DFT results

| compound | symmetry | system | functional | remark | result |
|---|---|---|---|---|---|
| 4H-silicon carbide | - | $\mathrm{Ti_{Si}}$–$\mathrm{Be_{Si}}$ complex | HSE06 | - | E$_b$ (p-type limit, E$_F$ = E$_v$, > 0 is attractive) 0.22 eV; E$_b$ (E$_F$ = E$_v$ + E$_g$/2, > 0 is attractive) 0.22 eV; E$_b$ (n-type limit, E$_F$ = E$_c$, > 0 is attractive) 0.10 eV; E$_b$ (neutral pair from neutral constituents, > 0 is attractive) 0.22 eV |
| AlAg$_2$SbTe$_4$ | No. 82 | - | r2SCAN and r2SCAN+rVV10 | - | static dielectric constant κ 21 |
| Li$_4$O$_{18}$ | No. 14 | - | r2SCAN | - | hole effective mass at 23° from [101] 5.0 m_e; hole effective mass at 24° from [10$\bar{1}$] 9.8 m_e; hole effective mass along b 21 m_e |
| cubic diamond (carbon) | - | point defect $\mathrm{B_{C}}$ | HSE06 | - | total magnetic moment in charge state -1 0 Bohr magnetons |
| zinc-blende GaBi | F-43m | start: r²SCAN | G0W0's levels and their symmetry (from r2SCAN, with HSE06's spin-orbit coupling) | - | energy margin of the topological classification (G0W0) 1.97 eV; E$_{inv}$ (G0W0, negative for inverted bands) -1.97 eV |
| calcium cyanamide (01$\bar{1}$2) deposited on cubic zinc sulfide (110) | - | - | r2SCAN+rVV10 with HSE06 band edges | - | barrier height for holes going from CaCN$_2$ to ZnS -0.804 eV; barrier height for electrons going from ZnS to CaCN$_2$ 0.647 eV |
| La6Mg2CO | Fm-3m | - | r2SCAN | - | colour parameter L* 80; a* value -2; CIELAB b* 7; chroma (C*$_{ab}$) 7 |
| Ag2In3 | C2/m | (100) surface, 9.0 Å film | MACE-MPA-0 (machine-learned potential) | - | E$_{surf}$ 0.4 J/m² |
| BiGdF$_6$ | No. 38 | - | r2SCAN | - | Gd local moment 6.89 Bohr magnetons |
| ZrRhGa | P-62m | (11-21) surface, ending in Rh over Ga | r2SCAN | - | vacuum work function 4.4 eV |
| Au$_3$MgBa$_2$ | No. 69 | - | r2SCAN | - | unscreened plasma energy of the conduction electrons 4.16 eV; minimum principal-axis bare plasma energy ħω_p,min 3.10 eV; energy of the lowest plasmon mode 7.28 eV; −ε′/ε″ (633 nm) 0.66; solar absorptance of an opaque sample 42 %; T$_{vis}$ of a 10 nm film 45 % |
| BiIn$_4$Ag | No. 12 | - | r2SCAN | - | NN In–In separation 2.74 Å; first-neighbor distance r(Ag–In) 2.75 Å; first-neighbor distance r(In–Bi) 3.19 Å |
| Pd$_5$Pt | No. 12 | (010)-oriented surface, 8.2 Å film | optB86b-vdW | doubtful: it includes the strain energy of another functional's geometry | E$_{surf}$ 2.0 J/m² |
| MnBa$_2$As$_2$ | No. 72 | at 300 K | r2SCAN+rVV10 | - | lattice thermal conductivity κ$_L$ in the a direction 1.7 W/m·K; κ$_{ph}$ ∥ b 1.4 W/m·K; κ$_{lat}$ (c axis) 2.5 W/m·K |
| MgScCu3Ag | R3m | - | WC | - | calculated energy band gap 0.0 eV |
| YbIn2Se4 | Cccm | - | r2SCAN+rVV10 | - | first-neighbor distance r(In–Se) 2.57 Å; first-neighbor distance r(Yb–Se) 3.08 Å |
| Al$_3$NiHf$_3$Si$_2$ | No. 189 | - | r2SCAN | - | electric field gradient (EFG) V$_{zz}$ at hafnium nuclei 3.32 ×10²¹ V/m²; asymmetry parameter of the electric field gradient at Hf 0.43; magnitude of C$_Q$(Hf) 271 MHz; highest zero-field quadrupole resonance frequency of the Hf nuclei 56.9 MHz; electric field gradient (EFG) V$_{zz}$ at nickel nuclei -3.36 ×10²¹ V/m²; asymmetry parameter of the electric field gradient at Ni 0.00 |
| Zr4Cr4Si7 | I4/mmm | - | r2SCAN | - | volume scaling exponent of the magnetic moment 2.88; hydrostatic bulk modulus 135 GPa |
| CsIrS2 | R-3m | - | PET-MAD-S 1.6 (machine-learned potential) | - | modulus of rigidity (Hill average) 38.51 GPa; E$_{Hill}$ 97.87 GPa; elastic tensor component C$_{11}$ 155.6 GPa; elastic tensor component C$_{12}$ 44.26 GPa; elastic tensor component C$_{13}$ 40.38 GPa; elastic tensor component C$_{33}$ 96.09 GPa |
| C$_{15}$H$_{10}$N$_2$O | No. 2 | - | r2SCAN+rVV10 shifted to the HSE06 gap | - | long-wavelength index of refraction 1.84; optical permittivity ε$_{opt}$ 3.37; index of refraction n for 589 nm light 1.90; long-wavelength Δn 0.391; birefringence at 589 nm 0.452; V-number 17 |
| LaBiS3 | P21/m | - | HSE06+SOC | - | Seebeck coefficient along the maximum-conductivity direction at zero doping and T = 900 K -547 μV K⁻¹; intrinsic S at T = 900 K along the principal axis with the second-largest σ 201 μV K⁻¹; undoped Seebeck coefficient along the third-best conducting direction at 900 K 71 μV K⁻¹ |
| Ga$_2$CuAsS$_2$ | No. 119 | - | r2SCAN | - | peak electromechanical coupling k² of the shear thickness mode 0.0 %; maximum e$_{31}$,f of a clamped film 0.08 C/m2; maximum piezoelectric energy-harvesting figure of merit (FOM) 0.1 GPa |
| Cr2AlScS6 | R3, No. 146 | - | r2SCAN | - | mean atoms-in-molecules (AIM) basin volume for Sc 9.9 Å³; mean atoms-in-molecules (AIM) basin volume for Al 4.6 Å³; mean atoms-in-molecules (AIM) basin volume for Cr 9.9 Å³; mean atoms-in-molecules (AIM) basin volume for S 24.5 Å³ |
| Sc$_2$SbSe | No. 166 | - | MACE-MPA-0 (machine-learned potential) | - | incompressibility 65 GPa |
| bilayer with PtTeS on top of titanium nitride bromide | - | - | r2SCAN+rVV10 with HSE06 band edges | this method failed a lab check: barrier for holes | barrier height for holes going from TiNBr to PtTeS -0.446 eV |
| YbO$_2$H$_2$Cl | No. 62 | - | HSE06 | - | calculated energy band gap 4.0 eV |
| BaCa4Cu2N4 | P4/ncc | (110) surface, ending in half a plane of Ba over CuN2, from the bulk band edges | r2SCAN | - | surface electron affinity 1.6 eV |
| chalcopyrite BeGeN$_2$ | - | point defect $\mathrm{Va_{N}}$ | HSE06 | - | ε(+/0) − E$_v$ 3.17 eV; donor ionization energy (+/0) 1.29 eV; acceptor ionization energy (0/-) 3.79 eV; E$_c$ − ε(0/-) 0.67 eV |
| ScK$_3$Sb$_2$O$_6$ | No. 164 | at 300 K | r2SCAN | - | median v$_g$ (heat carriers, highest-κ direction) 2.3 km/s; median lifetime of the phonons responsible for heat conduction along the easiest heat-flow direction 6.9 ps |
| SnCdAg$_2$Te$_3$Se | No. 8 | (010)-oriented surface | r2SCAN | - | non-dissociative CH$_4$ adsorption energy with the r2SCAN functional -0.15 eV |
| SnSeTe | No. 12 | -1% biaxial strain in the (100) plane | LDA | - | V/N 27 Å3/atom |
| Mn$_3$Mg$_3$Se$_4$Te$_2$ | No. 156 | +3% biaxial strain in the (0001) plane, other dimensions held | PBEsol | not the ground state | magnetic moment 1.2 μB/atom |